Simulation summary

Formula & Space group & Case & Functional & Result \\
\hline
PdRh4B2 & #46 & - & r2SCAN meta-GGA & closest Rh–B contact distance 2.06 Å; closest Pd–B contact distance 2.21 Å \\
Al3Fe5Ca8O20 & #6 & - & r2SCAN+U & ρ 3.81 g/cm^3; energy relative to the most stable decomposition products 3 meV/atom \\
MgPb4S4Se & C2/m & - & r2SCAN+SOC & mh* (harmonic average over directions) 0.202 m0 \\
Ru2LaSrO6 & #31 & - & HSE06 hybrid DFT & calculated direct band gap 0.92 eV \\
ZnTe & #181 & +2.25% [0001] uniaxial strain, lateral dimensions fixed & WC & lowest Γ-point phonon frequency excluding acoustic modes (imaginary reported as negative) 45.13 cm^-1 \\
Ir3YP & #107 & - & r2SCAN meta-GGA & bulk modulus B 225 GPa \\
Rh4MgSc3 & #166 & - & r2SCAN meta-GGA & 11 component of the elastic stiffness tensor in Voigt notation 228 GPa; 12 component of the elastic stiffness tensor in Voigt notation 101 GPa; 13 component of the elastic stiffness tensor in Voigt notation 105 GPa; 33 component of the elastic stiffness tensor in Voigt notation 223 GPa; 44 component of the elastic stiffness tensor in Voigt notation 68.9 GPa; 14 component of the elastic stiffness tensor in Voigt notation 6.5 GPa \\
Ba2AsSe3Br & #62 & bromine-on-selenium antisite defect (BrSe), 8d (0.21, 0.0, 0.42), at the defect's most favourable chemical potentials & r2SCAN+rVV10 with HSE06 band edges & midgap formation energy 1.16 eV \\